{"compound": "Ba2ScInSe5", "space_group": "#36", "method": "r2SCAN+rVV10", "electron density-of-states effective mass [m0]": 0.52, "effective density of states for electrons at room temperature [cm^-3]": 9.5e+18, "spacing of the two lowest CBs [eV]": 0.14, "effective mass of holes [m0]": 1.3, "effective hole mass for density of states calculations [m0]": 1.5, "effective density of states for holes at room temperature [cm^-3]": 4.8e+19}
{"compound": "Hf4PtPd", "space_group": "P4/mmm", "method": "PET-OMat-S (machine-learned potential)", "bulk modulus [GPa]": 139}